Simulation summary

compound & space group & theory & remark & density of states N(E) averaged over approximately E$_F$ ± 0.2 eV [states/eV per atom] & mean Fermi velocity ⟨v$_F$⟩ [10⁵ m/s] \\
\hline
CaScIrPt & Amm2 & TM & doubtful & 0.413 & 4.871 \\